First-principles data

r2SCAN run on Tm2PbS4 [Pnma] finished: isochoric heat capacity (50 K) = 60.2 J/(mol K), isochoric heat capacity (100 K) = 110.6 J/(mol K), isochoric heat capacity (200 K) = 151.9 J/(mol K), isochoric heat capacity (298 K) = 163.8 J/(mol K), isochoric heat capacity (600 K) = 171.5 J/(mol K), isochoric heat capacity (1000 K) = 173.6 J/(mol K)
r2SCAN run on SrBaSi4 [Pnma] finished: isochoric heat capacity (50 K) = 52.8 J/(mol K), isochoric heat capacity (100 K) = 90.6 J/(mol K), isochoric heat capacity (200 K) = 123.0 J/(mol K), isochoric heat capacity (298 K) = 135.6 J/(mol K), isochoric heat capacity (600 K) = 145.8 J/(mol K), isochoric heat capacity (1000 K) = 148.2 J/(mol K)
r2SCAN run on AlBaGe [P-6m2] finished: isochoric heat capacity (50 K) = 33.3 J/(mol K), isochoric heat capacity (100 K) = 52.8 J/(mol K), isochoric heat capacity (200 K) = 66.6 J/(mol K), isochoric heat capacity (298 K) = 70.8 J/(mol K), isochoric heat capacity (600 K) = 73.8 J/(mol K), isochoric heat capacity (1000 K) = 74.4 J/(mol K)
r2SCAN+U run on TaNiBiO6 [P42nm] finished: isochoric heat capacity (50 K) = 27.0 J/(mol K), isochoric heat capacity (100 K) = 72.9 J/(mol K), isochoric heat capacity (200 K) = 138.6 J/(mol K), isochoric heat capacity (298 K) = 173.7 J/(mol K), isochoric heat capacity (600 K) = 208.8 J/(mol K), isochoric heat capacity (1000 K) = 218.7 J/(mol K)
r2SCAN run on Cs3GeF7 [P4/mbm] finished: isochoric heat capacity (50 K) = 103 J/(mol K), isochoric heat capacity (100 K) = 156 J/(mol K), isochoric heat capacity (200 K) = 213 J/(mol K), isochoric heat capacity (298 K) = 239 J/(mol K), isochoric heat capacity (600 K) = 264 J/(mol K), isochoric heat capacity (1000 K) = 271 J/(mol K)
r2SCAN run on MnLa2O2Se2 [Cmc21] finished: isochoric heat capacity (50 K) = 53.2 J/(mol K), isochoric heat capacity (100 K) = 101.5 J/(mol K), isochoric heat capacity (200 K) = 142.8 J/(mol K), isochoric heat capacity (298 K) = 157.5 J/(mol K), isochoric heat capacity (600 K) = 170.1 J/(mol K), isochoric heat capacity (1000 K) = 172.9 J/(mol K)
r2SCAN run on WTa3 [Immm] finished: isochoric heat capacity (50 K) = 33.2 J/(mol K), isochoric heat capacity (100 K) = 72.4 J/(mol K), isochoric heat capacity (200 K) = 91.6 J/(mol K), isochoric heat capacity (298 K) = 96.0 J/(mol K), isochoric heat capacity (600 K) = 98.8 J/(mol K), isochoric heat capacity (1000 K) = 99.6 J/(mol K)
r2SCAN run on Sr2CuZn2P3 [P63/mmc] finished: isochoric heat capacity (50 K) = 54.4 J/(mol K), isochoric heat capacity (100 K) = 121.6 J/(mol K), isochoric heat capacity (200 K) = 172.0 J/(mol K), isochoric heat capacity (298 K) = 185.6 J/(mol K), isochoric heat capacity (600 K) = 196.0 J/(mol K), isochoric heat capacity (1000 K) = 198.4 J/(mol K)
r2SCAN+rVV10 run on germanium monotelluride (GeTe) [Pnma] finished: isochoric heat capacity (50 K) = 24.6 J/(mol K), isochoric heat capacity (100 K) = 39.4 J/(mol K), isochoric heat capacity (200 K) = 46.8 J/(mol K), isochoric heat capacity (298 K) = 48.4 J/(mol K), isochoric heat capacity (600 K) = 49.6 J/(mol K), isochoric heat capacity (1000 K) = 49.8 J/(mol K); vs experimental value: GeTe (R3m): heat capacity = 52 J/(mol K)
r2SCAN+U run on Dy2CoS2O14Te2 [P-1] finished: isochoric heat capacity (50 K) = 76 J/(mol K), isochoric heat capacity (100 K) = 178 J/(mol K), isochoric heat capacity (200 K) = 300 J/(mol K), isochoric heat capacity (298 K) = 370 J/(mol K), isochoric heat capacity (600 K) = 464 J/(mol K), isochoric heat capacity (1000 K) = 500 J/(mol K)
r2SCAN run on LiMgN [Pnma] finished: isochoric heat capacity (50 K) = 2.4 J/(mol K), isochoric heat capacity (100 K) = 13.8 J/(mol K), isochoric heat capacity (200 K) = 39.3 J/(mol K), isochoric heat capacity (298 K) = 54.3 J/(mol K), isochoric heat capacity (600 K) = 68.7 J/(mol K), isochoric heat capacity (1000 K) = 72.6 J/(mol K)
r2SCAN+U run on Zn3CoAl8O16 [P-4m2] finished: isochoric heat capacity (50 K) = 25 J/(mol K), isochoric heat capacity (100 K) = 118 J/(mol K), isochoric heat capacity (200 K) = 330 J/(mol K), isochoric heat capacity (298 K) = 470 J/(mol K), isochoric heat capacity (600 K) = 627 J/(mol K), isochoric heat capacity (1000 K) = 672 J/(mol K)